Simulation summary

According to r2SCAN+rVV10, tetragonal CuInS₂(110) grown on cubic RbCl(110) has a work of separation of 0.43 J/m², a shortest distance across of 2.55 Å and an interface dipole of 1.95 eV.